Simulation summary

anorpiment (As2S3), Mg substitutional on As (Mg_{As}), Wyckoff 2i, x = 0.06, y = 0.14, z = 0.33, growth conditions giving the defect its lowest formation energy | r2SCAN+rVV10 with HSE06 band edges | formation energy (charge +1, Fermi level at VBM): 0.80 eV | formation energy (charge -1, Fermi level at VBM): 2.75 eV